| Compound | Symmetry | System | Functional | Result |
|---|---|---|---|---|
| Cd2SnGeAs4 | I-4 | Fe_i defect | the study of a defect (r²SCAN+rVV10, against HSE06's band edges) | ΔH_f of the defect at E_F = E_VBM + E_g/2 in its most favorable growth limit 1.72 eV; ΔE_f of the interstitial (E_F at mid-gap, μ of the pure element) 1.60 eV |
| LiLa3GeS7 | P6_3 | - | r2SCAN meta-GGA | asymmetry parameter η of the Ge EFG tensor 0.00; size of the Ge NMR quadrupolar coupling C_Q 11.5 MHz; highest Ge NQR frequency 1.91 MHz |